{"formula": "orthorhombic barium bismuth aluminum sulfide Ba₂BiAlS₅", "sg": "Cmc2₁, #36", "xc": "r²SCAN+rVV10", "m_e*[100] [m₀]": 0.26, "effective electron mass in the b direction [m₀]": 3.9, "electron effective mass along [001] [m₀]": 4.5}
{"formula": "cubic TiBaO₃", "case": "electrons", "xc": "r²SCAN+SOC", "thermopower at 900 K for a doping level of 1e+18 cm⁻³ [uV/K]": -765, "thermopower at 900 K for a doping level of 1e+19 cm⁻³ [uV/K]": -567, "thermopower at 900 K for a doping level of 1e+20 cm⁻³ [uV/K]": -369, "thermopower at 900 K for a doping level of 1e+21 cm⁻³ [uV/K]": -179}
{"formula": "hexagonal intermetallic Ho₆RhBi₂", "sg": "P-62m, #189", "xc": "r²SCAN+rVV10", "avg. Bader vol. (Ho) [Å^3]": 21.1, "avg. Bader vol. (Rh) [Å^3]": 35.0, "avg. Bader vol. (Bi) [Å^3]": 40.8}
{"formula": "orthorhombic cadmium mercury zinc selenide CdHgZn₃Se₅", "sg": "Imm2, #44", "xc": "DFT (r2SCAN)", "conduction-band effective mass [m₀]": 0.09}
{"formula": "tetragonal indium tin sulfide In₂SnS", "sg": "I-42d, #122", "case": "(1 1 0) face, 4.4 Å film", "xc": "DFT (PBEsol)", "calculated band gap E_g [eV]": 1.09}
{"formula": "rhombohedral CaRb₂P₂O₆", "sg": "R-3m, #166", "case": "at 300 K", "xc": "DFT (r2SCAN)", "50% thermal conductivity accumulation frequency at 100 nm grain size [cm⁻¹]": 89, "90% thermal conductivity accumulation frequency at 100 nm grain size [cm⁻¹]": 301}
{"formula": "monoclinic Sc₆As₂P₃Te", "sg": "C2/m, #12", "xc": "DFT (r2SCAN)", "3d-projected local density of states at the Fermi level per eV per scandium atom": 0.31, "4s-projected local density of states at the Fermi level per eV per arsenic atom": 0.001, "4p-projected local density of states at the Fermi level per eV per arsenic atom": 0.053, "3p-projected local density of states at the Fermi level per eV per phosphorus atom": 0.042, "5s-projected local density of states at the Fermi level per eV per tellurium atom": 0.001, "5p-projected local density of states at the Fermi level per eV per tellurium atom": 0.057}
{"formula": "Sc3AsS2", "sg": "P-3m1", "xc": "DFT (r2SCAN)", "EFG V_zz (As) [×10²¹ V/m²]": 0.69, "η of the EFG at As": 0.00, "As quadrupolar coupling magnitude [MHz]": 5.22, "max. NQR freq. (As) [MHz]": 2.61, "EFG V_zz (S) [×10²¹ V/m²]": -0.67, "η of the EFG at S": 0.00}
{"formula": "hexagonal zinc beryllium telluride ZnBe₂Te₃", "sg": "P6₁, #169", "case": "antimony-on-tellurium substitution (Sb_Te)", "xc": "r²SCAN+rVV10, against HSE06's band edges", "E_A − E_V [eV]": 0.62, "deepest defect level measured from the nearest band edge [eV]": 0.62, "peak position of the acceptor luminescence band [eV]": 1.95, "classical energy barrier to non-radiative capture at the defect [eV]": 4.48}
{"formula": "hexagonal lanthanum nickel germanide La₂NiGe₃", "sg": "P6/mmm, #191", "xc": "DFT (r2SCAN)", "reflectivity (450 nm) [%]": 43, "reflectivity (550 nm) [%]": 54, "reflectivity (633 nm) [%]": 49, "reflectivity (650 nm) [%]": 49}
{"formula": "triclinic MnCaP₂O₇", "sg": "P-1, #2", "case": "chlorine-on-oxygen substitution (Cl_O) (site 7 of 7), 1 in 28", "xc": "hybrid DFT (HSE06)", "remark": "doubtful", "calculated max. energy gap near E_F [eV]": 2.477}
{"formula": "intermetallic YAu₂In", "case": "(110) film, about 7 Å thick, with Ag for the outermost Au", "xc": "DFT (PBEsol)", "electron work function [eV]": 3.95}
{"formula": "tetragonal Ni₄La₂GeSi₃", "sg": "P-4m2, #115", "xc": "DFT (r2SCAN)", "plasma frequency [eV]": 4.31, "square root of the mean-square Fermi velocity [×10⁵ m/s]": 4.21, "λ × ρ_0 [×10⁻¹⁶ Ω m²]": 11.8, "minimum unscreened plasma frequency [eV]": 2.92, "maximum plasma energy ħω_p [eV]": 4.86, "ρλ along the most favorable axis [×10⁻¹⁶ Ω m²]": 9.45}
{"formula": "orthorhombic intermetallic TaNb₂Ru₅", "sg": "Pbam, #55", "case": "(1 0 0) face, 10.8 Å film", "xc": "HISS", "N(E) within ~0.2 eV of E_F [states/eV per atom]": 0.324}
{"formula": "MgAl2Si6O16", "sg": "P1", "case": "electrons", "xc": "HSE06+SOC", "thermopower at 300 K for a doping level of 1e+18 cm⁻³ [uV/K]": -412, "thermopower at 300 K for a doping level of 1e+19 cm⁻³ [uV/K]": -220, "thermopower at 300 K for a doping level of 1e+20 cm⁻³ [uV/K]": -72}
{"formula": "orthorhombic Ag₃P₂O₇", "sg": "Imma, #74", "xc": "DFT (r2SCAN)", "net magnetization [μB/atom]": 0.00}